Computed values

Formula & Symmetry & Case & Method & Remark & Result \\
\hline
amorphous Al60Si40 oxynitride with 50% N & - & - & r²SCAN+rVV10 & a learned potential made the glass; this method failed its lab check; its conductivities tend to be low & diffuson thermal conductivity (Allen-Feldman) at room temperature 1.37 W/(m·K); thermal diffusivity a (T = 300 K) 0.609 mm²/s \\
CaHfS3 & Pnma & F on S's site, site 4c at 0.47 0.25 0.62, in the growth that favours it most & r²SCAN with HSE06 band edges & - & defect formation energy at the valence band maximum (q = +1) -0.96 eV; defect formation energy at the valence band maximum (q = 0) 1.37 eV \\
Cu$_5$O$_4$ & P4/mbm, tetragonal & - & r²SCAN+U & - & shear elastic modulus 31 GPa; E 87 GPa \\
YPt2Al2 & I4/mmm & - & r²SCAN & - & ρ$_{calc}$ 9.60 g/cm³; formation energy with respect to competing phases 4 meV per atom; cohesive energy per atom 5.75 eV/atom; DOS(E$_F$) 0.50 per eV per atom \\
ScPd$_2$Si & Cmcm, orthorhombic & - & r²SCAN & - & resistivity–mean free path product along the worst axis 29.6 ×10⁻¹⁶ Ω m² \\
Mg$_4$Au$_3$Ga & P4/mmm, tetragonal & - & r²SCAN & - & imaginary dielectric function ε$_2$ (interband only) at 0.5 eV 67; imaginary dielectric function ε$_2$ (interband only) at 0.75 eV 39; imaginary dielectric function ε$_2$ (interband only) at 1 eV 46; imaginary dielectric function ε$_2$ (interband only) at 1.25 eV 34; imaginary dielectric function ε$_2$ (interband only) at 1.5 eV 25; imaginary dielectric function ε$_2$ (interband only) at 2 eV 9.4 \\
PbIrCl6 & P-1 & - & r²SCAN+rVV10 & - & ΔE$_{hull}$ 0.0 meV per atom; cohesive energy per atom 3.30 eV/atom; ρ$_{calc}$ 5.11 g/cm³; energy of formation including the spin-orbit interaction -0.957 eV/atom \\
Sc$_6$SnSe$_4$ & Cmcm, orthorhombic & - & r²SCAN & - & Fermi-level density of states g(E$_F$) in the presence of SOC 0.64 per eV per atom \\
BaPdBi$_3$ & Pmn2$_1$, orthorhombic & - & r²SCAN+rVV10 & - & unscreened Drude ħω_p 3.55 eV; minimum Drude plasma frequency over polarization directions 3.35 eV; first (lowest) plasmon energy 10.21 eV; localised surface plasmon Q factor (−ε$_1$/ε$_2$) for 633 nm light 0.16; percentage of solar radiation absorbed by an opaque slab 41 %; luminous transmittance of a 10 nm thick film 27 % \\
Rb$_2$ReI$_2$Cl$_4$ & C2/m, monoclinic & - & r²SCAN+rVV10 & - & ΔE$_f$ -1.37 eV/atom \\
SrV$_3$O$_7$ & Pnma, orthorhombic & - & PBEsol+U & - & ν of the strongest IR band 543 cm⁻¹; I$_{IR}$ of the strongest band 2224 km/mol; total infrared intensity 6988 km/mol; maximum polar-mode LO frequency ω$_{LO}$ 1052 cm⁻¹ \\
Al$_7$GeV$_7$BO$_{28}$ & P1, triclinic & - & HSE06 & - & theoretical electronic band gap 2.53 eV \\
AuI & P4$_2$/ncm, tetragonal & p-type carriers & r²SCAN + spin-orbit coupling & - & 600 K Seebeck coefficient when doped to 1e+18 carriers per cubic centimeter 509 uV/K; 600 K Seebeck coefficient when doped to 1e+19 carriers per cubic centimeter 314 uV/K; 600 K Seebeck coefficient when doped to 1e+20 carriers per cubic centimeter 148 uV/K; 600 K Seebeck coefficient when doped to 1e+21 carriers per cubic centimeter 91 uV/K \\
C$_{49}$-TiSi$_2$ in contact with GaP(001) & - & - & r²SCAN & - & γ$_{int}$ 0.274 J/m2 \\
AuGeTeO6 & C2/c & - & r²SCAN & - & elastic tensor component C$_{11}$ 283 GPa; elastic tensor component C$_{12}$ 127 GPa; elastic tensor component C$_{13}$ 64.0 GPa; elastic tensor component C$_{22}$ 244 GPa; elastic tensor component C$_{23}$ 51.9 GPa; elastic tensor component C$_{33}$ 123 GPa \\
beta-SbO2 & C2/c & N on O's site, site 8f at 0.09 0.09 0.97 & r²SCAN with HSE06 band edges & - & number of unpaired electrons in the 0 charge state 1; number of unpaired electrons in the -1 charge state 0.00 \\
Pd$_9$AgAl$_2$ & P4/mmm, tetragonal & - & r²SCAN & - & unscreened Drude ħω_p 4.22 eV; minimum Drude plasma frequency over polarization directions 4.13 eV; localised surface plasmon Q factor (−ε$_1$/ε$_2$) for 633 nm light 0.49; percentage of solar radiation absorbed by an opaque slab 32 %; luminous transmittance of a 10 nm thick film 24 %; hyperbolic bandwidth 0.00 eV \\
Tc(10$\bar{1}$0)/GeS(100) stack & - & - & r²SCAN+rVV10 & - & minimum atom–atom distance between film and substrate 2.38 Å; interface dipole Δ 0.52 eV \\
CuInSiS$_4$ & I$\bar{4}$, tetragonal & under biaxial strain of +0.5% in the (001) plane & r²SCAN & - & lattice parameter a 5.624 Å; lattice parameter c 9.685 Å; ρ$_{calc}$ 3.628 g/cm³; avg. NN distance r$_{NN}$ 2.210 Å; smallest first-neighbour distance of copper 2.304 Å; distance from Cu to its farthest first-shell neighbor 2.304 Å \\
fct FePt & - & - & LDA & - & lowest q = 0 optical phonon frequency ν$_{opt}$ (minus sign if imaginary) 170.1 cm⁻¹ \\
CsPuS$_2$ & R$\bar{3}$m, rhombohedral & - & r²SCAN+rVV10 & - & electron mass m* in the basal (ab) plane 6.9 m₀; electron effective mass along [001] 42 m₀ \\
Au$_4$GeSb$_3$ & Pm$\bar{3}$m, cubic & - & LDA & doubtful: it includes the strain energy of another functional's geometry & ΔE$_f$ 0.00 eV/atom \\
HfTi$_2$Ga$_3$ & P$\bar{3}$m1, trigonal & - & AM05 & - & density of electronic states g(E) within roughly 0.2 eV on either side of the Fermi level 0.944 states/eV per atom \\
BaNi$_2$V$_2$O$_8$ & R$\bar{3}$, rhombohedral & - & r²SCAN+U & - & elastic tensor component C$_{11}$ 185 GPa; elastic tensor component C$_{12}$ 78.6 GPa; elastic tensor component C$_{13}$ 47.8 GPa; elastic tensor component C$_{33}$ 68.8 GPa; elastic tensor component C$_{44}$ 49.9 GPa; elastic tensor component C$_{14}$ -8.6 GPa \\
FrLiPo & P4/nmm, tetragonal & - & r²SCAN+rVV10 & - & m$_h$ (∥ ab) 0.72 m₀; hole effective mass along [001] 3.3 m₀ \\
CdNiC2O6 & R-3 & +2% biaxial strain in the (0001) plane, other dimensions held & SevenNet-0 (machine-learned potential) & - & lowest q = 0 optical phonon frequency ν$_{opt}$ (minus sign if imaginary) 115.6 cm⁻¹ \\
(010)-oriented GdNbO$_4$ surface & C2/c, monoclinic & t$_{film}$ = 5.5 Å & HISS & - & magnetic moment 1.17 μ_B/atom \\
NpBrCl4 & P-1 & - & r²SCAN+rVV10 & - & size of the spin moment per neptunium atom with spin-orbit interaction included 1.99 μ_B; net μ$_{spin}$ (SOC) 1.89 μB per formula unit \\
Ti$_3$VC$_2$P$_2$ & P$\bar{3}$m1, trigonal & - & r²SCAN & - & volume 12.2 Å³ per atom \\
Mg$_3$MoN$_4$ & Pmn2$_1$, orthorhombic & - & r²SCAN & without LO-TO splitting & highest-frequency Γ mode without LO–TO splitting 882 cm⁻¹ \\
Zn$_8$Se$_7$S & F$\bar{4}$3m, cubic & aluminum-on-zinc substitution, 16e site at (0.13, 0.13, 0.13), most favorable growth conditions for the defect & r²SCAN with HSE06 band edges & - & formation energy (E$_F$ = E$_g$/2) -0.14 eV \\
WCoP & Pnma, orthorhombic & - & r²SCAN & - & real relative permittivity (n² − k²) at 633 nm 10; ε$_2$ at 633 nm 29 \\